Formula; Space group; Functional; Remark; Result
BaYAuTeSe2; Cmcm; r2SCAN+rVV10; -; "unit cell volume 692.2 Å³; number of formula units Z 4"
cubic SrNpN₃; Pm3̄m, no. 221; r²SCAN; -; "volume of the unit cell 73.45 Å³; number of atoms in the cell 5"
tetragonal Cs₂LiAsBr₆; P4/mmm, no. 123; revPBE+D3(BJ); -; "conventional cell volume 322.7 Å³; number of formula units Z 1"
InGa3PAs3; Amm2; PBEsol; -; unit-cell volume (16 atoms) 373.5 Å³
SrAl2Ga2; P-3m1; PBEsol; -; "unit-cell volume 117.4 Å³; number of formula units Z 1"
tetragonal Pt₂CuAl; P4/mmm, no. 123; EAM (force field); doubtful: it relaxed to a cell whose proportions differ from the given one's by over 8%; "unit-cell volume 55.98 Å³; number of formula units Z 1; volume per atom 13.99 Å³"
monoclinic CuHg₂Be₂GaTe₆; C2, no. 5; r2SCAN+rVV10; -; unit cell volume (Z = 2) 658.8 Å³
orthorhombic La₂OSeS; Pmn2₁, no. 31; PBEsol; -; conventional cell volume (20 atoms) 466.3 Å³
rhombohedral TlYS₂; R3̄m, no. 166; rev-vdW-DF2; -; "unit cell volume (hexagonal axes, Z = 3) 311.2 Å³; volume per atom 25.93 Å³"
rhombohedral Zn₃Ga₂O₆; R3m, no. 160; PBE; -; volume of the unit cell (hexagonal axes, Z = 3) 382.7 Å³
tetragonal CuPO₃; P4₂/mnm, no. 136; PBEsol; doubtful; "unit-cell volume 268.3 Å³; number of formula units Z 4"
defect chalcopyrite cadmium thiogallate; -; MACE-MPA-0 (machine-learned potential); -; unit-cell volume (Z = 2) 330.6 Å³